Simulation summary

* melt-quenched amorphous O0.6Ga0.4, O-site P, arithmetic mean over sites: HSE06 (remark: this method failed its lab check; a learned potential made the glass) Hubbard correlation energy U_eff of the center with charge 0 -0.97 eV